Calculated properties

formula  space group  case  functional  remark  surface energy [J/m²]  experiment
AgInW2O8  P2/c  (010) surface, ending in 4 O over AgIn  r²SCAN  -  0.5  -
(001)-oriented monoclinic cobalt(II) metavanadate surface  -  O termination above V  r2SCAN+U  -  0.6  -
(110)-oriented ZnIr₄Sc₃ surface  P4/mmm  ZnIr4Sc3 termination above ZnIr4Sc3  r²SCAN  -  2.1  -
(112)-oriented BiSn₂Ga surface  I-42d  -  r2SCAN+rVV10  -  0.6  -
(10-11)-oriented ordered TlMg₁₂Te₆.₅Se₆.₅ surface  R3  -  r²SCAN  -  0.4  -
CaAlSiH  P3m1  (01-13) surface  r²SCAN  may be polar  1.0  -
(110)-oriented NbCoO₄ surface  C2/m  spin-paired calculation  r2SCAN+U  -  1.1  -
(10-11)-oriented Pt₃Te₂ surface  R32  -  r2SCAN+rVV10  -  0.9  -
(110)-oriented Ni₃Rb₂S₄ surface  Fmmm  10.0 Å thick layer  r²SCAN  doubtful: a missing or small moment may come from starting with too little spin, or none  0.9  -
BaMgNi2  Pmma  (102) surface  r²SCAN  -  0.5  -
(010)-oriented Al₆Co₅Ir surface  Cmmm  18.2 Å thick layer  r²SCAN  -  2.4  -
(10-10)-oriented Cu₆Ba₂P₃ surface  P-62m  20.0 Å thick layer  SevenNet-0 (machine-learned potential)  doubtful: the cells may differ in a second way, such as a distortion that only some of them made, so their differences needn't come from the stated change  0.4  -
(110)-oriented Zn₄Ag₃Rh surface  P4/mmm  10.8 Å thick layer  r²SCAN  -  1.2  -
(10-11)-oriented Hf₃N₂ surface  R-3c  4.6 Å thick layer  r²SCAN  -  2.3  -
(210)-oriented B1 zinc monoselenide surface  -  ZnSe termination above ZnSe  r²SCAN  -  0.3  ZnSe (F-43m): surface energy = 0.6 J/m² ((110) face, fracture energy, fracture experiments)
SmCuIn2  Cmcm  (021) surface  r²SCAN  -  0.9  -